Compound & Symmetry & Functional & Remark & Result \\
\hline
TiMoN$_2$ & Pmm2 & LDA & - & conventional cell volume 37.64 Å³; number of atoms in the cell 4; volume per atom 9.411 Å³ \\
PdCuAuIn & Pmmm & r2SCAN & - & conventional cell volume (4 atoms) 64.04 Å³; volume per atom 16.01 Å³ \\
Mg2SnGeO6 & Cm & rigid-ion Morse (force field) & - & conventional cell volume (20 atoms) 238.1 Å³ \\
Ag$_9$In$_2$Sn & P4/mmm & r2SCAN & - & conventional cell volume (12 atoms) 222.1 Å³ \\
CaRh$_3$Si$_2$ & P6/mmm & r2SCAN+SOC & - & conventional cell volume (6 atoms) 96.39 Å³; volume per atom 16.07 Å³ \\
Ca$_2$In$_4$SO$_7$ & R3m & PBEsol & - & conventional cell volume (hexagonal axes, 42 atoms) 628.7 Å³ \\
Pb$_2$TeSe & P4/mmm & revPBE & - & conventional cell volume 134.5 Å³; number of formula units Z 1 \\
TlAcI4 & C2/m & r2SCAN+rVV10 & - & conventional cell volume (12 atoms) 575.8 Å³ \\
B2 TiPd & Pm-3m & PW91 & - & conventional cell volume 31.96 Å³; number of atoms in the cell 2 \\
pyrite-type NiSe$_2$ & Pa$\bar{3}$ & PET-OMATPES (a learned potential that was trained on r2SCAN), at its own relaxed structure and not DFT's & - & conventional cell volume 218.4 Å³; number of atoms in the cell 12 \\
Sm$_2$MgSi$_2$ & P4/mbm & PBE & - & conventional cell volume (10 atoms) 229.5 Å³; volume per atom 22.95 Å³ \\
Ta$_2$WO$_8$ & Cm & HSE06 & - & conventional cell volume 302.6 Å³; number of formula units Z 2 \\
RhIrO4 & P21/c & r2SCAN & - & conventional cell volume 126.0 Å³; number of formula units Z 2; volume per atom 10.50 Å³ \\
KTlCdSiS4 & I222 & r2SCAN & - & conventional cell volume (16 atoms) 391.5 Å³ \\
Mn$_3$CoNi$_2$ & Pmmm & PET-OMat-S (machine-learned potential) & not the ground state & conventional cell volume (Z = 1) 64.86 Å³ \\
LiBi$_7$SbInTe$_{14}$ & Pm & PBE+D3(BJ) & - & conventional cell volume (Z = 1) 768.4 Å³ \\